Calculated properties

Q: What does ensemble Monte Carlo (on r2SCAN's valleys corrected by HSE06) give for orthorhombic CsSi3As3 (Pmn2_1) (bands: hse06, direction: fastest, kelvin: 300, field: 100, length: 50) (remark: with couplings borrowed from higher states)?
A: The electron mobility parallel to the electric field (Monte Carlo) is 360 cm²/Vs.